tetragonal Au₂PdGa (P4/mmm, no. 123) was studied in r2SCAN, where its unit-cell volume (4 atoms) equals 64.64 Å³.
Within r2SCAN, tetragonal Sc₂InGe₂ (P4/mbm, no. 127) is found to have a unit-cell volume (Z = 2) of 197.5 Å³.
orthorhombic CoAu₂CuGe₂ (Immm, no. 71) was studied in PBEsol, where its unit-cell volume (Z = 2) equals 179.6 Å³.
trigonal W₂VCo₂Si₄ (P3m1, no. 156) was studied in PET-OMat-S (machine-learned potential), where its unit-cell volume equals 132.1 Å³ and its number of atoms in the cell equals 9.
Within vdW-DF-cx, cubic Ni₂InSn (Fm3̄m, no. 225) is found to have a unit-cell volume (16 atoms) of 244.5 Å³.
rhombohedral BaPbBr (R3̄m, no. 166) was studied in SevenNet-0+D3(BJ) (machine-learned potential), where its unit-cell volume (hexagonal axes, 18 atoms) equals 674.8 Å³ and its volume per atom equals 37.49 Å³.
tetragonal Sc₃NiPd₂ (P4/mmm, no. 123) was studied in r2SCAN, where its unit-cell volume equals 102.7 Å³ and its number of formula units Z equals 1.
Sc4HgS2 (Cmcm) was studied in r²SCAN+rVV10, where its unit-cell volume equals 560.6 Å³ and its number of formula units Z equals 4.
tetragonal Zr₂Ge₂PF (P4mm, no. 99) was studied in PET-MAD-S 1.6 (machine-learned potential), where its unit-cell volume (6 atoms) equals 102.0 Å³.
Within PBEsol, tetragonal Mg₅Pd₄In₄ (I4/m, no. 87) is found to have a unit-cell volume (Z = 2) of 506.0 Å³.
Within r²SCAN+D3(BJ), trigonal Ti₃SeTe₅ (P3m1, no. 156) is found to have a unit-cell volume (Z = 1) of 236.0 Å³.
orthorhombic Nb₃CuAu₂Zn₆ (Cmmm, no. 65) was studied in vdW-DF2, where its unit-cell volume equals 413.6 Å³ and its number of atoms in the cell equals 24.
hexagonal CoCu (P6̄m2, no. 187) was studied in r2SCAN, where its unit-cell volume (Z = 1) equals 22.52 Å³.
Within r2SCAN, orthorhombic MoIr₂Co (Ama2, no. 40) is found to have a unit-cell volume (Z = 4) of 219.5 Å³.
FeMoO4Cl (P4/nmm) was studied in r²SCAN+U+rVV10, where its unit-cell volume (Z = 2) equals 226.1 Å³.
monoclinic AlHf₃N₅ (C2/m, no. 12) was studied in r2SCAN, where its unit-cell volume (Z = 8) equals 860.4 Å³.
trigonal Sc₂ZrO₅ (P31m, no. 157) was studied in r2SCAN, where its unit-cell volume (24 atoms) equals 284.6 Å³.
Within PBEsol, ε-TiH₂ is found to have a unit-cell volume of 41.75 Å³ and a number of formula units Z of 2.
Within r2SCAN, Co2P2O7 (C2/m) (remark: doubtful) is found to have a unit-cell volume of 234.2 Å³ and a number of atoms in the cell of 22.
Within r²SCAN+rVV10, monoclinic PdReCl₆ (P2₁/c, no. 14) is found to have a unit-cell volume (Z = 2) of 376.6 Å³.
Within r2SCAN, TiTa2B2 (P4/mbm) is found to have a unit-cell volume of 121.5 Å³ and a number of atoms in the cell of 10.
Within LDA, monoclinic Cd₃SiGe₂N₆ (C2/m, no. 12) is found to have a unit-cell volume of 250.0 Å³ and a number of formula units Z of 2.
orthorhombic CrSi₂B₂ (Pnnm, no. 58) was studied in PBE, where its unit-cell volume (10 atoms) equals 105.8 Å³.
Within r²SCAN+rVV10, cubic Tl₃VS₄ (I4̄3m, no. 217) is found to have a unit-cell volume of 422.2 Å³ and a number of atoms in the cell of 16.